Simulation summary

hybrid DFT (HSE06) run on Mg(SCN)2 (C2/c) finished: total magnetic moment = 0.00 μB per formula unit
DFT (LDA) run on Zr₂VSi₂Ge (Cmmm, no. 65) finished: total magnetic moment = 0.34 μB per formula unit
r²SCAN+U run on thallium dichromate (I4₁/a, no. 88) (remark: the magnetic order is undecided) finished: total magnetic moment per formula unit = 3.98 Bohr magnetons
DFT (r2SCAN) run on cesium hexafluoroaurate (F4̄3m, no. 216) finished: total spin moment per formula unit = 0.00 μB
DFT (r2SCAN) run on KNa₃Th₂P₄ (P3̄m1, no. 164) finished: total magnetic moment = 0.00 μB per formula unit
r²SCAN+D4 run on Bi4HgS2I2 (C2/m) finished: magnetic moment = 0.00 μB per formula unit
r²SCAN+U+rVV10 run on copper molybdate (Imma, no. 74) finished: total spin moment per formula unit = 0.00 μB
DFT (r2SCAN) run on Cu₂Mg₂PH₄Cl₇ (Pc, no. 7) finished: total spin moment per formula unit = 0.00 μB
DFT (LDA) run on V₂CdBr₆ (C2/m, no. 12) (remark: another spin order may be lower) finished: magnetic moment = 6.00 μB per formula unit
DFT (r2SCAN) run on Hf₃Ni₂Os₃B₂ (Pmc2₁, no. 26) finished: total magnetic moment = 0.39 μB per formula unit
DFT (r2SCAN) run on Y₆CoZn₅ (Immm, no. 71) finished: net magnetic moment = 0.05 μB/formula unit
r²SCAN+U run on LiCrGeO₄ (P4̄m2, no. 115) finished: magnetic moment = 0.00 μB/formula unit
r²SCAN+rVV10 run on Zn₂Si₂AsP₃ (C2, no. 5) finished: total magnetic moment per formula unit = 0.00 μB
DFT (r2SCAN) run on BaSrCa4Ru8Si8 (P4mm) finished: total magnetic moment = 0.00 μB per formula unit
DFT (r2SCAN) run on TiAl₂Si (I4/mmm, no. 139) finished: total magnetic moment per formula unit = 0.00 μB
r²SCAN+rVV10 run on AgTe3 (Im-3m) finished: total spin moment = 0.00 μB per formula unit